DFT results

Q: What does r2SCAN shifted to the HSE06 gap give for YBO3 (Cmcm)?
A: The static refractive index n(0) is 1.78, the high-frequency relative permittivity is 3.17, the n(589 nm) is 1.80, the birefringence Δn at long wavelengths is 0.011, the birefringence Δn at 589 nm is 0.011 and the Abbe no. is 66.

Task: estimate the r2SCAN shifted to the HSE06 gap result for InGeF5 (Immm).
Answer: static refractive index n(0) 1.60, high-frequency relative permittivity 2.56, n(589 nm) 1.63, birefringence Δn at long wavelengths 0.044, birefringence Δn at 589 nm 0.042 and Abbe no. 31